Calculated properties

crystal & symmetry & case & theory & result \\
\hline
RhGeTe & Pbca, No. 61 & Rh vacancy defect & r2SCAN with HSE06 band edges & zero-phonon line (ZPL) for hole capture at q = 0 0.38 eV; Franck-Condon shift dFC for capture of a hole by a center of charge 0 0.06 eV; peak photon energy emitted if hole capture by the 0 charge state is radiative 0.32 eV; FWHM at 300 K of the luminescence from hole capture by a centre of charge 0 0.13 eV \\
CsTa(AsO4)2 & C2/m & - & r²SCAN & number of 5p electrons per cesium atom in filled states 6.0; occupied Cs 5p band center relative to the valence band maximum -5.12 eV; number of 5d electrons per tantalum atom in filled states 2.3; occupied Ta 5d band center relative to the valence band maximum -4.14 eV; number of 4s electrons per arsenic atom in filled states 0.5; occupied As 4s band center relative to the valence band maximum -8.45 eV \\